First-principles data

| crystal | symmetry | functional | result |
|---|---|---|---|
| lanthanum manganese nitride (La₃MnN₅) | No. 140 | DFT (r2SCAN) | unit-cell volume (36 atoms) 528.1 Å³ |
| W-Os-Ir compound W₂Os₂Ir | No. 63 | DFT (r2SCAN) | unit-cell volume (Z = 4) 295.4 Å³ |